DFT results

zincblende calcium oxide by r2SCAN+rVV10 -> unit cell volume 140.5 Å³, number of formula units Z 4, volume per atom 17.56 Å³
LaInWO6 (space group P-31c) by r²SCAN -> unit cell volume (18 atoms) 257.2 Å³, volume per atom 14.29 Å³
ordered Cd₀.₆Mg₀.₄Se (space group R3m) by GGA-PBEsol -> unit cell volume (hexagonal axes) 820.3 Å³, number of atoms in the cell 30, volume per atom 27.34 Å³
ordered Sr₀.₅Ca₀.₅ZrO₃ (space group P4/mmm) by rigid-ion Morse (force field) -> unit cell volume 142.0 Å³, number of atoms in the cell 10, volume per atom 14.20 Å³
ordered Sc₀.₄In₀.₄Ga₀.₂N (space group Cm) by GGA-PBEsol -> unit cell volume 227.2 Å³, number of atoms in the cell 20
ZnAl₂SnO₅ (space group P2₁) by r2SCAN+rVV10 -> unit cell volume 243.2 Å³, number of atoms in the cell 18
Mn3SnN (space group R-3m) by PET-OMat-S (machine-learned potential) (remark: doubtful) -> unit cell volume (hexagonal axes, Z = 3) 184.9 Å³, volume per atom 12.32 Å³
Ti₆Fe₂CoIr₃ (space group I4mm) by PET-OMat-S (machine-learned potential) -> unit cell volume (Z = 2) 340.0 Å³
GeCl₃ (space group R3̄) by CHGNet 0.3.0+D3(BJ) (machine-learned potential) -> unit cell volume (hexagonal axes) 691.9 Å³, number of formula units Z 6
NaCa₂YO₄ (space group I4₁/amd) by r²SCAN -> unit cell volume 1751 Å³, number of formula units Z 16
ordered In₀.₇₅Ga₀.₂₅P₀.₅As₀.₅ (space group Pm) by GGA-PBE -> unit cell volume (8 atoms) 214.3 Å³, volume per atom 26.79 Å³
GaY₂BN₄ (space group Pm) by PET-OMat-S (machine-learned potential) -> unit cell volume 98.07 Å³, number of formula units Z 1, volume per atom 12.26 Å³
MgAl2SiAs4 (space group P-42m) by r²SCAN -> unit cell volume (8 atoms) 184.9 Å³
Li₈PtO₆ (space group R3̄) by r²SCAN -> unit cell volume (hexagonal axes) 376.6 Å³, number of atoms in the cell 45
PbGe₅ (space group Imm2) by SevenNet-0 (machine-learned potential) -> unit cell volume (12 atoms) 327.4 Å³, volume per atom 27.28 Å³
Cd₂ZnTeO₆ (space group P2₁/c) by r2SCAN+rVV10 -> unit cell volume (20 atoms) 229.2 Å³
CaHgAsI (space group Pmm2) by GGA-PBEsol -> unit cell volume (Z = 1) 154.1 Å³
GeSi₃ (space group P2/m) by TPSS -> unit cell volume 167.9 Å³, number of formula units Z 2
AuIn₂Sb₂ (space group C2/c) by GGA-PBE -> unit cell volume 528.2 Å³, number of atoms in the cell 20
ordered SrZr₀.₇₅Ti₀.₂₅O₃ (space group P1̄) by HSE -> unit cell volume (20 atoms) 266.0 Å³, volume per atom 13.30 Å³
CsCl-type CaHg by r²SCAN -> unit cell volume (Z = 1) 52.80 Å³, volume per atom 26.40 Å³
LaAgPb (space group P63mc) by r²SCAN -> unit cell volume (Z = 2) 165.7 Å³
lithium chloride (space group P6₃mc) by optB88-vdW -> unit cell volume (4 atoms) 81.80 Å³
Fe₄Co (space group I4/mmm) by r²SCAN -> unit cell volume 115.4 Å³, number of atoms in the cell 10, volume per atom 11.54 Å³